r2SCAN+U predicts that In3NpCl6 [P21/c] has an average QTAIM atomic volume of In of 32.1 Å^3, an average QTAIM atomic volume of Np of 21.1 Å^3 and an average QTAIM atomic volume of Cl of 34.1 Å^3.